First-principles data

vdW-DF3-opt2 run on AlGeSrZn2 in Fmm2 finished: cell volume (20 atoms) = 402.3 Å³, volume per atom = 20.12 Å³
r2SCAN run on Co4Mn3Pt in P-4m2 (remark: doubtful) finished: cell volume (8 atoms) = 100.4 Å³, volume per atom = 12.55 Å³
r2SCAN run on BaCoO2 in P3121 finished: cell volume (Z = 3) = 198.6 Å³
PBEsol run on GeSi2Ti3Zn6 in C2/m finished: cell volume (24 atoms) = 335.8 Å³
PBEsol run on TaV8 in I4/mmm finished: cell volume = 243.3 Å³, number of formula units Z = 2
HSE06 run on Br2Cl4Cs2Ge in I4/mmm finished: cell volume = 608.6 Å³, number of atoms in the cell = 18
PBE+U run on CuEu5Sb3 in P63/mcm finished: cell volume = 581.0 Å³, number of formula units Z = 2
PBEsol run on Ge3HfTi4 in I4/mcm finished: cell volume (Z = 4) = 520.7 Å³
r2SCAN run on FLa6N5 in P3112 finished: cell volume = 663.8 Å³, number of formula units Z = 3, volume per atom = 18.44 Å³
PET-MAD-S 1.6 (machine-learned potential) run on Ge2NZr6 in P-31m finished: cell volume (Z = 1) = 185.8 Å³
PET-MAD-S 1.6 (machine-learned potential) run on B20 cobalt monogermanide in P213 finished: cell volume (Z = 4) = 95.37 Å³
HSEsol run on Ag16Ge7Mg8PbSe32 in P-4 finished: cell volume = 1624 Å³, number of atoms in the cell = 64